Q: What does PBE give for MnPdPt2Ni4 (space group Pmm2)?
A: The unit-cell volume is 104.5 Å³ and the number of atoms in the cell is 8.

Q: What does PBEsol give for monoclinic Sn2Mg2P3Sb (space group No. 5)?
A: The volume of the unit cell is 429.6 Å³, the number of atoms in the cell is 16 and the volume per atom is 26.85 Å³.

Q: What does HSE06 give for rhombohedral TcMnO3 (space group No. 161)?
A: The unit cell volume (hexagonal axes, 30 atoms) is 328.5 Å³.

Q: What does PBEsol give for orthorhombic RhV (space group No. 51)?
A: The conventional cell volume (Z = 2) is 52.83 Å³ and the volume per atom is 13.21 Å³.

Task: estimate the LDA result for zinc-blende aluminium arsenide.
Answer: unit cell volume 181.1 Å³ and number of formula units Z 4

Task: estimate the PBEsol result for orthorhombic Zn2Cd2SeTe3 (space group No. 42).
Answer: unit-cell volume 941.8 Å³ and number of formula units Z 4

Q: What does PBEsol give for trigonal Cd3BeO4 (space group No. 156)?
A: The unit cell volume (Z = 1) is 109.8 Å³.

Task: estimate the LDA result for rhombohedral ZnMgO2 (space group No. 166).
Answer: unit cell volume (hexagonal axes, 12 atoms) 110.9 Å³